Q: What does r2SCAN meta-GGA give for ThCo2B2C (I4/mmm)?
A: The V/N is 11.2 A^3/atom.

Task: estimate the DFT (PBEsol) result for YZrSb (I4/mmm).
Answer: average linear CTE at 300 K from full quasi-harmonic PBEsol calculations 9.1 ×10⁻⁶ K⁻¹ and fraction of the positive contribution to thermal expansion canceled by modes with negative Grüneisen parameters at 300 K (PBEsol) 13 %